| compound | space group | theory | remark | bulk modulus divided by modulus of rigidity | longitudinal sound velocity [km s⁻¹] | transverse speed of sound [km s⁻¹] | average elastic wave velocity v_m [km s⁻¹] | Debye temperature θ_D [K] | κ_min [W/(m K)] |
|---|---|---|---|---|---|---|---|---|---|
| rhombohedral PdAg6F12 | #148 | r²SCAN | metallic, and in good metals electrons carry most of the heat | 5.50 | 3.73 | 1.43 | 1.62 | 197 | 0.61 |
| monoclinic HfCrAgS4 | #8 | r²SCAN | - | 2.66 | 3.79 | 1.90 | 2.13 | 232 | 0.57 |
| monoclinic Sc2BaO4 | #15 | r²SCAN | - | 1.96 | 6.63 | 3.65 | 4.07 | 503 | 1.3 |
| monoclinic CuCoS2O8 | #14 | r²SCAN+U | - | 1.78 | 5.63 | 3.19 | 3.55 | 468 | 1.3 |
| cubic RhNaRb2F6 | #225 | r²SCAN | - | 1.77 | 4.38 | 2.49 | 2.76 | 332 | 0.85 |
| hexagonal U3Cu2Se7 | #173 | r²SCAN | - | 1.82 | 3.72 | 2.10 | 2.33 | 246 | 0.55 |
| trigonal In2Mg2Te5 | #164 | r²SCAN+rVV10 | - | 2.03 | 3.09 | 1.68 | 1.88 | 176 | 0.35 |
| cubic Rh7Ti4Si6 | #229 | r²SCAN | metallic, and in good metals electrons carry most of the heat | 2.09 | 6.75 | 3.64 | 4.07 | 501 | 1.3 |